crystal, space group, method, result
TiZrGeSi3, C2, PET-OMat-S (machine-learned potential), cell volume V 191.8 Å³; number of formula units Z 2
NiAgBaF6, C2, r²SCAN+U, cell volume V 299.2 Å³; number of atoms in the cell 18
Cu6ZnAl, P-6m2, r2SCAN, cell volume V (Z = 1) 95.83 Å³
BaMg2P2, I4/mmm, HSE06, unit-cell volume (10 atoms) 238.8 Å³
HgCu2SiO4, P-3m1, PBE, cell volume V 101.1 Å³; number of atoms in the cell 8
antifluorite K2Se, Fm-3m, r2SCAN, cell volume 453.8 Å³; number of atoms in the cell 12
ordered InP0.5As0.25Sb0.25, R3m, PBEsol+D3(BJ), unit cell volume (hexagonal axes) 670.2 Å³; number of atoms in the cell 24
Ba2LaNbO6, I4/m, PET-OMAD-S (machine-learned potential), unit cell volume (20 atoms) 322.1 Å³